Calculated properties

According to r2SCAN, bismuth sesquioxide (space group Fdd2, No. 43) has a conventional cell volume of 976.4 Å³ and a number of atoms in the cell of 40.
According to PBEsol, B4Ge (space group Cm, No. 8) has a volume of the unit cell (30 atoms) of 296.3 Å³ and a volume per atom of 9.877 Å³.
According to EAM (force field), AgCu7 (space group P2/m, No. 10) has a cell volume of 102.0 Å³, a number of formula units Z of 1 and a volume per atom of 12.75 Å³.
According to r2SCAN+rVV10, CsCuSnS3 (space group P21/m, No. 11) has a conventional cell volume (Z = 2) of 333.0 Å³ and a volume per atom of 27.75 Å³.